Computed values

compound & symmetry & system & functional & remark & result & observed \\
\hline
trigonal TiPtTe4 & P-3m1 & - & HSE06 & - & density of states N(E) averaged over approximately EF ± 0.2 eV 0.286 states/eV per atom & - \\
trigonal TaTi2SiC4 & P3m1 & under biaxial strain of -1.5% in the (10-10) plane & r2SCAN & - & density of states N(E) averaged over approximately EF ± 0.2 eV 0.259 states/eV per atom; energy relative to the unstrained structure 5.899 meV atom⁻¹; avg. in-plane stress (+ = tension) -5.045 GPa & - \\
cubic FeCo2Pb & Fm-3m & - & SCAN & - & density of states N(E) averaged over approximately EF ± 0.2 eV 0.180 states/eV per atom; mean magnitude of the group velocity on the Fermi surface 8.921 10⁵ m/s; degree of spin polarisation around EF 76.10 %; largest single-site spin moment (m_max) 3.144 μB & - \\
trigonal Ga2C & P-3m1 & - & PBEsol & - & density of states N(E) averaged over approximately EF ± 0.2 eV 0.201 states/eV per atom; mean magnitude of the group velocity on the Fermi surface 8.796 10⁵ m/s; ħω_p (directional average) 6.337 eV; intraband plasma energy for polarisation parallel to the basal plane 6.235 eV; intraband plasma frequency ωp (E ∥ c) 6.537 eV; direction-averaged ρλ 13.98 10⁻¹⁶ Ω m² & - \\
orthorhombic NbMoPt4 & Pmmm & - & HSE06 & - & density of states N(E) averaged over approximately EF ± 0.2 eV 0.417 states/eV per atom; G_Hill 143.4 GPa; VRH-averaged elastic modulus E 369.3 GPa; ν (Hill average) 0.288; polycrystalline P-wave velocity 5.232 km/s; transverse sound velocity vt of the polycrystalline aggregate 2.856 km/s & - \\
trigonal HfNb2VN4 & P3m1 & - & LDA & - & density of states N(E) averaged over approximately EF ± 0.2 eV 0.249 states/eV per atom & - \\
orthorhombic TiGe & Cmcm & (001) surface, 16.5 Å thin film & vdW-DF2 & - & density of states N(E) averaged over approximately EF ± 0.2 eV 0.590 states/eV per atom & - \\
ZrAu2 & - & slab cut parallel to the (100) plane, roughly 7 angstroms thick & HSE06 & - & density of states N(E) averaged over approximately EF ± 0.2 eV 0.515 states/eV per atom & - \\
hexagonal K2Cd & P6/mmm & - & LDA & - & density of states N(E) averaged over approximately EF ± 0.2 eV 0.773 states/eV per atom; mean magnitude of the group velocity on the Fermi surface 5.522 10⁵ m/s; G_Hill 2.06 GPa; VRH-averaged elastic modulus E 5.75 GPa; elastic stiffness coefficient c11 13.28 GPa; elastic stiffness coefficient c12 10.87 GPa & - \\
hexagonal YGaGe & P6_3/mmc & - & OFR2 & - & density of states N(E) averaged over approximately EF ± 0.2 eV 0.309 states/eV per atom & - \\
A15 Mo3Al & Pm-3n & - & AM05 & - & density of states N(E) averaged over approximately EF ± 0.2 eV 0.446 states/eV per atom & - \\
hexagonal Mg3CuAl3Ge2 & P-62m & - & r2SCAN & - & density of states N(E) averaged over approximately EF ± 0.2 eV 0.276 states/eV per atom & - \\
rhombohedral LaTiAs2 & R-3m & - & optB88-vdW & - & density of states N(E) averaged over approximately EF ± 0.2 eV 0.685 states/eV per atom; mean magnitude of the group velocity on the Fermi surface 3.301 10⁵ m/s & - \\
cubic RhNiCuZn & F-43m & (110) surface, 8.2 Å thin film & r2SCAN & - & density of states N(E) averaged over approximately EF ± 0.2 eV 0.838 states/eV per atom; degree of spin polarisation around EF -58.23 %; largest single-site spin moment (m_max) 0.733 μB & - \\
HfTaF6 & Fm-3m & on the lattice of HfVF6 & WC & doubtful: a missing or small moment may come from starting with too little spin, or none & density of states N(E) averaged over approximately EF ± 0.2 eV 0.840 states/eV per atom; elastic stiffness coefficient c11 386.8 GPa; elastic stiffness coefficient c12 28.09 GPa; elastic stiffness coefficient c44 -19.17 GPa & - \\
Hf2InN & P63/mmc & +3% biaxial strain in the (11-20) plane & r2SCAN & - & density of states N(E) averaged over approximately EF ± 0.2 eV 0.361 states/eV per atom; energy relative to the unstrained structure 28.42 meV atom⁻¹; avg. in-plane stress (+ = tension) 8.539 GPa & - \\
tetragonal Ti2AuZn & I4/mmm & lattice fixed to that of Ti2PdZn & PBEsol & - & density of states N(E) averaged over approximately EF ± 0.2 eV 1.021 states/eV per atom; mean magnitude of the group velocity on the Fermi surface 4.168 10⁵ m/s; ħω_p (directional average) 5.990 eV; intraband plasma energy for polarisation parallel to the basal plane 6.551 eV; intraband plasma frequency ωp (E ∥ c) 4.671 eV; direction-averaged ρλ 6.578 10⁻¹⁶ Ω m² & - \\
hexagonal manganese ditelluride (MnTe2) & P6_3/mmc & - & r2SCAN+rVV10 & not the ground state & density of states N(E) averaged over approximately EF ± 0.2 eV 0.408 states/eV per atom; degree of spin polarisation around EF 35.84 %; largest single-site spin moment (m_max) 3.819 μB & MnTe2 (cubic, Pa-3): ordered moment 5 μB (for Mn, 4.2 K) \\
hexagonal TiIrGe & P-62m & - & PBEsol & - & density of states N(E) averaged over approximately EF ± 0.2 eV 0.722 states/eV per atom; G_Hill 91.19 GPa; VRH-averaged elastic modulus E 239.7 GPa; energy per atom referenced to the Pnma structure 17.74 meV atom⁻¹; ν (Hill average) 0.315; polycrystalline P-wave velocity 5.405 km/s & - \\
TiPt2 & Cmcm & - & OFR2 & - & density of states N(E) averaged over approximately EF ± 0.2 eV 0.839 states/eV per atom & - \\
tetragonal LuPdSn2 & P4/nmm & - & WC & - & density of states N(E) averaged over approximately EF ± 0.2 eV 0.509 states/eV per atom & - \\
trigonal Pt2ZnGe2 & P-3m1 & (10-10) surface, 11.2 Å thin film & r2SCAN+SOC & doubtful & density of states N(E) averaged over approximately EF ± 0.2 eV 0.349 states/eV per atom & - \\
rhombohedral BaSrCuGa & R3m & - & HSE06 & - & density of states N(E) averaged over approximately EF ± 0.2 eV 0.654 states/eV per atom; mean magnitude of the group velocity on the Fermi surface 2.972 10⁵ m/s & - \\
trigonal Ge3SSeTe4 & P3m1 & - & LDA (VWN) & - & density of states N(E) averaged over approximately EF ± 0.2 eV 0.666 states/eV per atom & - \\
tetragonal Hf4CuZn & P4/mmm & (110) surface, 8.9 Å thin film & TM & - & density of states N(E) averaged over approximately EF ± 0.2 eV 1.060 states/eV per atom & - \\
V6CrFe & Cmmm & at 5 GPa & r2SCAN-L & - & density of states N(E) averaged over approximately EF ± 0.2 eV 1.149 states/eV per atom & - \\
Zr3S3Se2Te & Cm & -3% biaxial strain in the (001) plane & GFN1-xTB (tight binding) & - & density of states N(E) averaged over approximately EF ± 0.2 eV 0.882 states/eV per atom & - \\
orthorhombic Mg2AlSi2 & Immm & - & PBEsol & - & density of states N(E) averaged over approximately EF ± 0.2 eV 0.352 states/eV per atom; G_Hill 26.76 GPa; VRH-averaged elastic modulus E 71.15 GPa; ν (Hill average) 0.329; polycrystalline P-wave velocity 6.558 km/s; transverse sound velocity vt of the polycrystalline aggregate 3.309 km/s & - \\
β-molybdenum digermanide & - & shear strain of +4.5% between the [001] and [100] directions & r2SCAN & - & density of states N(E) averaged over approximately EF ± 0.2 eV 0.169 states/eV per atom; mean magnitude of the group velocity on the Fermi surface 4.280 10⁵ m/s; energy relative to the unstrained structure 15.38 meV atom⁻¹; shear stress τ 7.200 GPa & - \\
rhombohedral Zr2CAs & R3m & lattice fixed to that of Ti2CAs & r2SCAN & - & density of states N(E) averaged over approximately EF ± 0.2 eV 0.561 states/eV per atom; mean magnitude of the group velocity on the Fermi surface 4.292 10⁵ m/s; ħω_p (directional average) 4.968 eV; intraband plasma energy for polarisation parallel to the basal plane 4.733 eV; intraband plasma frequency ωp (E ∥ c) 5.409 eV; direction-averaged ρλ 9.784 10⁻¹⁶ Ω m² & - \\
trigonal Mg2Pd3Sb & P-3m1 & under biaxial strain of +1.2% in the (0001) plane & AM05+SOC & - & density of states N(E) averaged over approximately EF ± 0.2 eV 0.353 states/eV per atom & - \\
Pd2CuGa & P4/mmm & -1.6% biaxial strain in the (001) plane & PBEsol+SOC & - & density of states N(E) averaged over approximately EF ± 0.2 eV 0.192 states/eV per atom & - \\